Simulation summary

DFT-PBEsol gives WTi3O8 (Cmmm) a total spin moment of 0.06 μB/formula unit.
DFT-r2SCAN predicts that Ca2FeIr2 (#71) has a total spin moment of 0.00 μB/formula unit.
DFT-r2SCAN gives Mg2Sn5 (I-4m2) a total spin moment of 0.00 μB/formula unit.
r2SCAN+rVV10 gives lithium tetraiodozincate (#227) a total spin moment of 0.00 μB/formula unit.
rVV10 gives MgYCo4 (F-43m) a total spin moment of 4.58 μB/formula unit.
r2SCAN+rVV10 gives ZrZnBi2 (#12) a total spin moment of 0.00 μB/formula unit.
DFT-r2SCAN gives CsCe12O24 (#164) (remark: the magnetic order is undecided) a total spin moment of 1.00 μB/formula unit.
DFT-r2SCAN gives CsAg3F9 (#191) a total spin moment of 0.00 μB/formula unit.
r2SCAN+U predicts that CaFeO2Cl (#12) has a total spin moment of 0.00 μB/formula unit.
DFT-r2SCAN predicts that Ag5O(SO4)2 (#44) (remark: the magnetic order is undecided) has a total spin moment of 0.00 μB/formula unit.
r2SCAN+rVV10 predicts that Sc5Sn4O8F7 (#12) has a total spin moment of 0.00 μB/formula unit.
DFT-r2SCAN predicts that La3Ga3Al2 (#63) has a total spin moment of 0.00 μB/formula unit.
r2SCAN+rVV10 gives Ba2Sr2ZrW3O6N6 (#166) a total spin moment of 0.00 μB/formula unit.
PBE+U gives BaFeBO4 (Cccm) a total spin moment of 0.00 μB/formula unit.
BEEF-vdW predicts that ScMo(BO3)2 (#15) has a total spin moment of 0.00 μB/formula unit.
DFT-r2SCAN gives CaCr2Se4 (#10) a total spin moment of 6.00 μB/formula unit.